crystal  space group  system  functional  relative change in the (11-20) interplanar spacing [%]
Cs2PuCl6  P-3m1  under biaxial strain of +2.4% in the (11-20) plane  PBEsol  -1.271